ScPt5Si [P4/mmm]; r²SCAN; volume of the unit cell: 109.5 Å³; number of formula units Z: 1
YO(OH) [P2₁/m]; PBE0; volume of the unit cell: 88.16 Å³; number of atoms in the cell: 8; volume per atom: 11.02 Å³
ZnSn₂GeO₄ [Cm]; rev-vdW-DF2; volume of the unit cell: 243.3 Å³; number of formula units Z: 2
Co₃PdF₁₂ [P1̄]; r2SCAN+U; volume of the unit cell: 193.9 Å³; number of formula units Z: 1
MoCrSi₂ [P2₁]; PET-OMat-S (machine-learned potential); volume of the unit cell: 107.2 Å³; number of atoms in the cell: 8
Nb6Mn6Ge [R-3m]; GGA-PBE; volume of the unit cell (hexagonal axes): 567.5 Å³; number of formula units Z: 3
Nb3Te [Pm-3n]; r²SCAN; volume of the unit cell (8 atoms): 146.3 Å³; volume per atom: 18.29 Å³
MnFeCoNi₉ [P4mm]; GGA-PBEsol; volume of the unit cell: 127.5 Å³; number of formula units Z: 1
Ba₂UMoO₆ [Fm3̄m]; r2SCAN+U; volume of the unit cell: 618.0 Å³; number of atoms in the cell: 40
PdCrO2 [R-3m]; RPBE; volume of the unit cell (hexagonal axes, Z = 3): 141.0 Å³
BaCuSb [P6₃/mmc]; SOGGA; volume of the unit cell (6 atoms): 166.1 Å³; volume per atom: 27.69 Å³
KNaGa2O4 [P-1]; GGA-PBEsol; volume of the unit cell: 272.8 Å³; number of formula units Z: 3